hexagonal Ti4GaSiC2 (P-6m2) | DFT-r2SCAN | orbital-resolved DOS at E_F for Ti 3d (eV⁻¹ per Ti atom): 0.55 | orbital-resolved DOS at E_F for Ga 4s (eV⁻¹ per Ga atom): 0.020 | orbital-resolved DOS at E_F for Ga 4p (eV⁻¹ per Ga atom): 0.15 | orbital-resolved DOS at E_F for Si 3p (eV⁻¹ per Si atom): 0.12 | orbital-resolved DOS at E_F for C 2p (eV⁻¹ per C atom): 0.026
Sc3Zn2Sn (Cmmm) | DFT-r2SCAN | orbital-resolved DOS at E_F for Sc 3d (eV⁻¹ per Sc atom): 0.93 | orbital-resolved DOS at E_F for Zn 3d (eV⁻¹ per Zn atom): 0.013 | orbital-resolved DOS at E_F for Sn 5s (eV⁻¹ per Sn atom): 0.015 | orbital-resolved DOS at E_F for Sn 5p (eV⁻¹ per Sn atom): 0.11
MgRhCuIn (F-43m) | DFT-r2SCAN | orbital-resolved DOS at E_F for Rh 4d (eV⁻¹ per Rh atom): 0.68 | orbital-resolved DOS at E_F for Cu 3d (eV⁻¹ per Cu atom): 0.098 | orbital-resolved DOS at E_F for In 5s (eV⁻¹ per In atom): 0.071 | orbital-resolved DOS at E_F for In 5p (eV⁻¹ per In atom): 0.50
orthorhombic SrAu5Ga2 (Immm) | DFT-r2SCAN | orbital-resolved DOS at E_F for Sr 4d (eV⁻¹ per Sr atom): 0.45 | orbital-resolved DOS at E_F for Au 5d (eV⁻¹ per Au atom): 0.092 | orbital-resolved DOS at E_F for Ga 4s (eV⁻¹ per Ga atom): 0.098 | orbital-resolved DOS at E_F for Ga 4p (eV⁻¹ per Ga atom): 0.52
orthorhombic Sr3Au9Ge2 (Pnnm) | DFT-r2SCAN | orbital-resolved DOS at E_F for Sr 4d (eV⁻¹ per Sr atom): 0.40 | orbital-resolved DOS at E_F for Au 5d (eV⁻¹ per Au atom): 0.089 | orbital-resolved DOS at E_F for Ge 4s (eV⁻¹ per Ge atom): 0.072 | orbital-resolved DOS at E_F for Ge 4p (eV⁻¹ per Ge atom): 0.62
Y2Ni4Ga3Ge (P-4m2) | DFT-r2SCAN | orbital-resolved DOS at E_F for Y 4d (eV⁻¹ per Y atom): 0.64 | orbital-resolved DOS at E_F for Ni 3d (eV⁻¹ per Ni atom): 0.47 | orbital-resolved DOS at E_F for Ga 4s (eV⁻¹ per Ga atom): 0.047 | orbital-resolved DOS at E_F for Ga 4p (eV⁻¹ per Ga atom): 0.40 | orbital-resolved DOS at E_F for Ge 4s (eV⁻¹ per Ge atom): 0.017 | orbital-resolved DOS at E_F for Ge 4p (eV⁻¹ per Ge atom): 0.27
orthorhombic CaTaNb2O8 (Cmmm) | DFT-r2SCAN | orbital-resolved DOS at E_F for Ca 3d (eV⁻¹ per Ca atom): 0.002 | orbital-resolved DOS at E_F for Ta 5d (eV⁻¹ per Ta atom): 0.048 | orbital-resolved DOS at E_F for Nb 4d (eV⁻¹ per Nb atom): 0.12 | orbital-resolved DOS at E_F for O 2p (eV⁻¹ per O atom): 0.006
tetragonal LaZn2GaGe (P4/nmm) | DFT-r2SCAN | orbital-resolved DOS at E_F for La 5d (eV⁻¹ per La atom): 0.26 | orbital-resolved DOS at E_F for La 4f (eV⁻¹ per La atom): 0.072 | orbital-resolved DOS at E_F for Zn 3d (eV⁻¹ per Zn atom): 0.006 | orbital-resolved DOS at E_F for Ga 4s (eV⁻¹ per Ga atom): 0.047 | orbital-resolved DOS at E_F for Ga 4p (eV⁻¹ per Ga atom): 0.16 | orbital-resolved DOS at E_F for Ge 4s (eV⁻¹ per Ge atom): 0.008
rhombohedral La4Mg3In (R-3m) | DFT-r2SCAN | orbital-resolved DOS at E_F for La 5d (eV⁻¹ per La atom): 1.59 | orbital-resolved DOS at E_F for La 4f (eV⁻¹ per La atom): 0.14 | orbital-resolved DOS at E_F for In 5s (eV⁻¹ per In atom): 0.023 | orbital-resolved DOS at E_F for In 5p (eV⁻¹ per In atom): 0.68
orthorhombic La2Ag3Ga5 (Ibam) | DFT-r2SCAN | orbital-resolved DOS at E_F for La 5d (eV⁻¹ per La atom): 0.85 | orbital-resolved DOS at E_F for La 4f (eV⁻¹ per La atom): 0.088 | orbital-resolved DOS at E_F for Ag 4d (eV⁻¹ per Ag atom): 0.079 | orbital-resolved DOS at E_F for Ga 4s (eV⁻¹ per Ga atom): 0.032 | orbital-resolved DOS at E_F for Ga 4p (eV⁻¹ per Ga atom): 0.35
monoclinic Ca4RuAg (C2/c) | DFT-r2SCAN | orbital-resolved DOS at E_F for Ca 3d (eV⁻¹ per Ca atom): 0.36 | orbital-resolved DOS at E_F for Ru 4d (eV⁻¹ per Ru atom): 0.65 | orbital-resolved DOS at E_F for Ag 4d (eV⁻¹ per Ag atom): 0.019
Pd8AlSn2 (Immm) | DFT-r2SCAN | orbital-resolved DOS at E_F for Pd 4d (eV⁻¹ per Pd atom): 0.20 | orbital-resolved DOS at E_F for Al 3p (eV⁻¹ per Al atom): 0.30 | orbital-resolved DOS at E_F for Sn 5s (eV⁻¹ per Sn atom): 0.071 | orbital-resolved DOS at E_F for Sn 5p (eV⁻¹ per Sn atom): 0.34
monoclinic Sr2In2Bi2P (C2/m) | r2SCAN+rVV10 | orbital-resolved DOS at E_F for Sr 4d (eV⁻¹ per Sr atom): 0.13 | orbital-resolved DOS at E_F for In 5s (eV⁻¹ per In atom): 0.072 | orbital-resolved DOS at E_F for In 5p (eV⁻¹ per In atom): 0.22 | orbital-resolved DOS at E_F for Bi 6s (eV⁻¹ per Bi atom): 0.035 | orbital-resolved DOS at E_F for Bi 6p (eV⁻¹ per Bi atom): 0.39 | orbital-resolved DOS at E_F for P 3p (eV⁻¹ per P atom): 0.099
tetragonal Ca3Rh2Ag (P4/mmm) | DFT-r2SCAN | orbital-resolved DOS at E_F for Ca 3d (eV⁻¹ per Ca atom): 0.21 | orbital-resolved DOS at E_F for Rh 4d (eV⁻¹ per Rh atom): 0.42 | orbital-resolved DOS at E_F for Ag 4d (eV⁻¹ per Ag atom): 0.023
hexagonal ScAuSi (P-62m) | DFT-r2SCAN | orbital-resolved DOS at E_F for Sc 3d (eV⁻¹ per Sc atom): 0.43 | orbital-resolved DOS at E_F for Au 5d (eV⁻¹ per Au atom): 0.046 | orbital-resolved DOS at E_F for Si 3p (eV⁻¹ per Si atom): 0.12
Ca2GaSn2 (P4/mbm) | DFT-r2SCAN | orbital-resolved DOS at E_F for Ca 3d (eV⁻¹ per Ca atom): 0.37 | orbital-resolved DOS at E_F for Ga 4s (eV⁻¹ per Ga atom): 0.16 | orbital-resolved DOS at E_F for Ga 4p (eV⁻¹ per Ga atom): 0.38 | orbital-resolved DOS at E_F for Sn 5s (eV⁻¹ per Sn atom): 0.047 | orbital-resolved DOS at E_F for Sn 5p (eV⁻¹ per Sn atom): 0.35